Simulation summary

compound, symmetry, method, estimated depth of Ce³⁺'s 5d level below the conduction band [eV]
Ba₂LuSi₂O₂Se₄F₃, "P4/mmm, tetragonal", "PBEsol, at the ground state's structure", 0.79
CaAlO(BO3), Ccc2, "PBEsol, at the ground state's structure", 0.53